Within dielectric-dependent PBE0, a-Si₀.₉P₀.₁O₂.₀₅ deposited on gallium nitride (remark: a learned potential made the glass) is found to have a calculated insulator gap of 9.72 eV. Within dielectric-dependent PBE0, a-Lu₂Si₂O₇ deposited on 4H-SiC (remark: a learned potential made the glass) is found to have a calculated insulator gap of 7.420 eV. Within dielectric-dependent PBE0, a-SrO deposited on 4H-SiC (remark: a learned potential made the glass) is found to have a calculated insulator gap of 4.125 eV. Within dielectric-dependent PBE0, a-Si₀.₈Mg₀.₂O₁.₈ deposited on gallium nitride (remark: a learned potential made the glass) is found to have a calculated insulator gap of 8.707 eV. a-Ti₀.₆Sr₀.₄O₁.₆ deposited on gallium nitride was studied in dielectric-dependent PBE0 (remark: a learned potential made the glass), where its calculated insulator gap equals 5.615 eV. amorphous Sc0.9Ta0.1O1.6 on 4H-SiC was studied in dielectric-dependent PBE0 (remark: a learned potential made the glass), where its calculated insulator gap equals 5.75 eV. a-Hf₀.₈Al₀.₂O₁.₆₃N₀.₁₈ deposited on 4H-SiC was studied in dielectric-dependent PBE0 (remark: a learned potential made the glass), where its calculated insulator gap equals 5.390 eV. Within dielectric-dependent PBE0, a-Ho₀.₉Ga₀.₁O₁.₅ deposited on 3C-SiC (remark: a learned potential made the glass; this method failed its lab check; 4f levels left out) is found to have a calculated insulator gap of 5.516 eV.